Calculated properties

At the DFT-r2SCAN level, Zr₉Co₇In₁₄ in Fm3̄m, no. 225 shows a frequency of the highest phonon mode of 239 cm^-1, an average phonon frequency of 141 cm^-1, a Debye temperature θD from the average phonon frequency of 270 K, a largest phonon band gap of 0 cm^-1, a zero-point energy of 26.2 meV atom⁻¹ and a cv at 298 K of 0.252 J g⁻¹ K⁻¹.
At the DFT-r2SCAN level, the (010) surface of CuSi2P3 in Imm2 (ending in SiP over CuP) shows an azimuthally averaged tensile surface stress of 2.9 N/m.
At the DFT-HSE06 level, the (211) surface of La3Au3Sb4 in I-43d (ending in Sb over La, from the bulk band edges) shows a surface electron affinity χ of 3.37 eV.
At the DFT-r2SCAN level, V₂NiPt₃ in Pmm2, no. 25 shows a number of 3d electrons per vanadium atom in filled states of 3.8, a centroid of the occupied V 3d PDOS (EF = 0) of -2.12 eV, a number of 3d electrons per nickel atom in filled states of 8.8, a centroid of the occupied Ni 3d PDOS (EF = 0) of -1.72 eV, a number of 5d electrons per platinum atom in filled states of 8.9 and a centroid of the occupied Pt 5d PDOS (EF = 0) of -4.07 eV.
At the DFT-HSE06 level, Mo2(PO4)3 in P1 shows a calculated bandgap energy of 1.16 eV.
According to DFT-r2SCAN, recoil-free γ-ray resonance absorption by antimony-121 in Li₈Sb₂Te in Immm, no. 71 has a δ(Sb) relative to InSb of 2.03 mm/s, a quadrupole coupling eQV_zz at the Sb site of 1.85 mm/s, an electric field gradient Vzz at Sb of -4.22 ×10²¹ V/m² and an EFG asymmetry parameter η at the Sb site of 0.79.
At the DFT-r2SCAN level, CdZnO2 in Cmc21 shows a bulk modulus B0 of 135 GPa.
According to r2SCAN+rVV10, AgCd2GaSe2S2 in Cm (at 300 K) has an ω at 50% κph accumulation of 28 cm^-1 and an ω at 90% κph accumulation of 96 cm^-1.
At the DFT-r2SCAN level, Sr3Si2B6O16 in P-1 shows an RMS atomic displacement (B, a axis, 298 K) of 0.071 Å, an rms vibrational amplitude of B in the b direction at 298 K of 0.072 Å, an rms thermal displacement of B atoms parallel to c at 298 K of 0.069 Å, an RMS atomic displacement (O, a axis, 298 K) of 0.080 Å, an rms vibrational amplitude of O in the b direction at 298 K of 0.086 Å and an rms thermal displacement of O atoms parallel to c at 298 K of 0.082 Å.
At the DFT-r2SCAN level, LiSb₃O₄Br₂ in Amm2, no. 38 shows a cell volume per atom of 17.6 A^3/atom.
According to DFT-r2SCAN, Ca₂FeIrO₆ double perovskite has a ΔEf of -2.09 eV/atom.
According to DFT-r2SCAN, Ti₃RuPd₂ in P4/mmm, no. 123 has a bulk resistivity times mean free path along the axis where the product is largest of 85.7 ×10⁻¹⁶ Ω m².